DFT results

- Sr4Mn3SnO12 (space group Im-3m, No. 229): r2SCAN+U lead of parallel spins with both orders on one structure -37.7 meV per magnetic atom, change of the lead of parallel spins for each 1% more volume 3.21 meV per magnetic atom, excess volume of parallel spins over the opposed order 0.37 %, size of the moments with parallel spins over that in the opposed order 1.02, size of the change in the lead of parallel spins for 1% more volume 3.21 meV per magnetic atom, size of the change of volume that would bring the two orders level 11.7 %
- Fe2Co2Ge (space group R-3m, No. 166): r²SCAN lead of parallel spins with both orders on one structure 149.1 meV per magnetic atom, change of the lead of parallel spins for each 1% more volume -1.98 meV per magnetic atom, excess volume of parallel spins over the opposed order -1.18 %, size of the moments with parallel spins over that in the opposed order 0.99
- CuNiF6 (space group P-1, No. 2): r2SCAN+U lead of parallel spins with both orders on one structure -80.9 meV per magnetic atom, change of the lead of parallel spins for each 1% more volume -1.77 meV per magnetic atom, excess volume of parallel spins over the opposed order -1.19 %, size of the moments with parallel spins over that in the opposed order 1.06
- SrV2Cl6 (space group P-31m, No. 162): r2SCAN+U lead of parallel spins with both orders on one structure -4.6 meV per magnetic atom, change of the lead of parallel spins for each 1% more volume 0.46 meV per magnetic atom, excess volume of parallel spins over the opposed order 0.17 %, size of the moments with parallel spins over that in the opposed order 1.01, size of the change in the lead of parallel spins for 1% more volume 0.46 meV per magnetic atom, size of the change of volume that would bring the two orders level 6.7 %
- CrRuO4 (space group P2/c): r2SCAN+U lead of parallel spins with both orders on one structure -236.4 meV per magnetic atom, change of the lead of parallel spins for each 1% more volume 6.93 meV per magnetic atom, excess volume of parallel spins over the opposed order 1.69 %, size of the moments with parallel spins over that in the opposed order 1.08